1. copper aluminium diselenide (P42/m, no. 84), under biaxial strain of +2.25% in the (001) plane, other dimensions fixed: r2SCAN lowest optical phonon at the zone centre (negative if imaginary) 53.27 cm⁻¹
2. cubic CaGeO3 perovskite (Pm-3m): PBEsol lowest optical phonon at the zone centre (negative if imaginary) 110.2 cm⁻¹, mean electronic relative permittivity 4.393, long-wavelength refractive index (mean over directions) 2.096, birefringence (extraordinary less ordinary index) 0.000
3. LaCr2Si2C (P4/mmm), -0.5% uniaxial strain along [001]: SevenNet-0 (machine-learned potential) lowest optical phonon at the zone centre (negative if imaginary) 99.32 cm⁻¹
4. TaVRu2 (P4/mmm, no. 123), fixed ZrVRu2 cell: HSE12s lowest optical phonon at the zone centre (negative if imaginary) 119.3 cm⁻¹